Task: estimate the r²SCAN+rVV10 result for a B2S3(100) slab (space group P2_1/c) (outermost layer B, subsurface 2 S and B).
Answer: tensile surface stress averaged over directions 0.0 N/m

Q: What does r²SCAN give for La4Rh3 (space group I-43d)?
A: The rms displacement along one axis at 0 K (La) is 0.041 Å and the rms displacement along one axis at 0 K (Rh) is 0.052 Å.

Task: estimate the r²SCAN result for MgSc2HfS6 (space group R3) (remark: without LO-TO splitting).
Answer: highest zone-center phonon 360 cm-1

Task: estimate the r²SCAN+rVV10 result for Rb5SrNbP4 (space group Cc).
Answer: energy above hull 0.0 meV/atom, cohesive energy 3.19 eV/atom and density 3.30 g/cm³

Q: What does r²SCAN+rVV10 give for RbIBr3 (space group Pmmn)?
A: The quadrupole coupling size (I) is 1938 MHz and the highest NQR line (I) is 515 MHz.

Q: What does HISS give for MnPbAl2 (space group I4/mmm) (on the lattice of MnGaAl2) (remark: doubtful)?
A: The lowest optical phonon at the zone centre (negative if imaginary) is 117.3 cm⁻¹.

Q: What does r²SCAN give for FeP4 (space group C2221) (remark: without LO-TO splitting)?
A: The highest zone-center phonon is 523 cm-1.

Task: estimate the r²SCAN+rVV10 result for SrSe2 (space group I4/mcm).
Answer: rms displacement along one axis at 298 K (Sr) 0.102 Å and rms displacement along one axis at 298 K (Se) 0.105 Å

Task: estimate the r²SCAN result for ErRh2Si2 (space group I4/mmm).
Answer: electrons per atom (filled shells, Er 5d) 2.1, band centre from the Fermi level (filled shells, Er 5d) -3.08 eV, electrons per atom (filled shells, Rh 4d) 8.4, band centre from the Fermi level (filled shells, Rh 4d) -3.51 eV, electrons per atom (filled shells, Si 3p) 2.8 and band centre from the Fermi level (filled shells, Si 3p) -4.13 eV

Q: What does r²SCAN+rVV10 give for Fr2SiS3 (space group C2/m)?
A: The volume is 34.0 Å³/atom.

Q: What does r²SCAN give for VMoZn4 (space group F-43m)?
A: The elastic constant (C11) is 263 GPa, the elastic constant (C12) is 61.8 GPa and the elastic constant (C44) is 89.4 GPa.

Q: What does r²SCAN give for SrAlInSnO6 (space group R3) (+2% biaxial strain in the (11-20) plane) (remark: without LO-TO splitting)?
A: The highest zone-center phonon is 589 cm-1.